DFT results

Within GGA-PBEsol, CrCS (Pmn2_1) (uniaxially strained by -0.5% along [001]) is found to have a longest S–neighbour distance in the first coordination sphere of 1.714 Å and an avg. transverse strain εT of 0.195 %.